Simulation summary

Formula & Space group & Method & Remark & Total spin moment per formula unit [μB] \\
\hline
Y2Hg & Pnma & r2SCAN & - & 0.00 \\
LiNi$_7$O$_8$ (lithium nickel oxide) & Cmmm & r2SCAN & the magnetic order is undecided & 1.00 \\
F$_3$IPb$_2$ & P4/nmm & r2SCAN+rVV10 & - & 0.00 \\
LaMnAu$_2$ intermetallic & P4/mmm & LDA (VWN) & another spin order may be lower & 4.10 \\
CrIrAl$_2$ intermetallic & Fm-3m & BEEF-vdW & - & 2.82 \\
NaLiBe2F6 & C2/c & r2SCAN & - & 0.00 \\
TaFeP (tantalum iron phosphide) & Pnma & r2SCAN & - & 0.00 \\
HgBe2Te3 & Cc & HSEsol & - & 0.00 \\
iron palladium & R-3m & PBEsol & - & 3.18 \\
SrCaCo$_8$Sn$_4$ intermetallic & I422 & PBEsol+SOC & another spin order may be lower & 10.5 \\
manganese diselenide & Pnma & PBE & - & 0.00 \\
Li2Mn3F12 & C2 & PBE & - & 11.00 \\